Calculated properties

ZrTa in Cmmm was studied in r²SCAN, where its unit cell volume equals 80.32 Å³ and its number of atoms in the cell equals 4.

Ga3AlAs4 in P3m1 was studied in MACE-MPA-0 (machine-learned potential), where its unit cell volume equals 189.2 Å³ and its number of formula units Z equals 1.

Within r²SCAN, Li2CuZn in Fm-3m is found to have a unit cell volume of 211.0 Å³ and a number of formula units Z of 4.

VRu2Zn in Immm was studied in HSE06, where its unit cell volume equals 104.9 Å³ and its number of atoms in the cell equals 8.